First-principles data

FeAsP in P2/m, No. 10 / r²SCAN / unit cell volume 82.71 Å³ / number of formula units Z 2 / volume per atom 13.78 Å³
Sc6Cr2In in Immm / PBE / unit cell volume (36 atoms) 776.5 Å³
Fe₇Nb₂Ta₄ in R3̄m, No. 166 / r²SCAN / unit cell volume (hexagonal axes, 39 atoms) 560.0 Å³
InCsF₃ in Fm3̄m, No. 225 / r²SCAN / unit cell volume 825.6 Å³ / number of formula units Z 8 / volume per atom 20.64 Å³
bixbyite La₂O₃ / PET-MAD-S 1.6 (machine-learned potential) / unit cell volume 1456 Å³ / number of formula units Z 16
Ti2NiCN2 in P3m1 / MACE-MPA-0 (machine-learned potential) / unit cell volume (Z = 1) 55.93 Å³
Be₃Cd₃S₅Te in P3m1, No. 156 / r²SCAN / unit cell volume 251.8 Å³ / number of formula units Z 1
Ca₄P₂IBr in P2/m, No. 10 / HSE06 / unit cell volume 229.6 Å³ / number of formula units Z 1
Co12P7 in P-6 / r²SCAN / unit cell volume (19 atoms) 200.8 Å³
scheelite-type MoCaO₄ / PET-OMAD-S (machine-learned potential) / unit cell volume (Z = 4) 306.2 Å³ / volume per atom 12.76 Å³
YScInN3 in I4mm / PET-MAD-S 1.6 (machine-learned potential) / unit cell volume 155.5 Å³ / number of atoms in the cell 12
InGa6Se10 in R32 / r2SCAN+rVV10 / unit cell volume (hexagonal axes) 2643 Å³ / number of atoms in the cell 102
AgCa₅ in P4/mmm, No. 123 / HSE06 / unit cell volume (6 atoms) 226.4 Å³
Cu2HfTe3 in C2/m / BEEF-vdW / unit cell volume (Z = 4) 620.1 Å³ / volume per atom 25.84 Å³
SnZnAg₂O₄ in Pna2₁, No. 33 / r2SCAN+rVV10 / unit cell volume 462.7 Å³ / number of atoms in the cell 32 / volume per atom 14.46 Å³
rock-salt CaTe / PBE / unit cell volume 261.9 Å³ / number of formula units Z 4 / volume per atom 32.73 Å³
CsNaZn2Sb2 in P-3m1 / PBEsol / unit cell volume 178.4 Å³ / number of formula units Z 1
RhCuCo₂Hf₄ in P4/mmm, No. 123 / PBEsol / unit cell volume 126.5 Å³ / number of formula units Z 1 / volume per atom 15.82 Å³
Ni₂Fe₃Pd₂ in R3m, No. 160 / r²SCAN / unit cell volume (hexagonal axes) 265.4 Å³ / number of formula units Z 3
RuW₈ in I4/mmm, No. 139 / r²SCAN / unit cell volume (18 atoms) 282.7 Å³
Sn₄Ag₄MnLi₃ in P4̄3m, No. 215 / r²SCAN / unit cell volume 258.8 Å³ / number of atoms in the cell 12 / volume per atom 21.57 Å³
SnGeS₃ in P2₁/c, No. 14 / rVV10 / unit cell volume (20 atoms) 503.0 Å³
ReLi₄Cs₂O₆ in P3̄m1, No. 164 / PET-OMat-S (machine-learned potential) / unit cell volume (13 atoms) 177.6 Å³
1T-CoTe₂ / r²SCAN / unit cell volume 69.43 Å³ / number of formula units Z 1